Calculated properties

Calculations on Cd2GeSiP4 [I-4] with MPB, on r2SCAN with the gap of HSE06 yield a least pitch of two waveguides at 1550 nm of 1139 nm.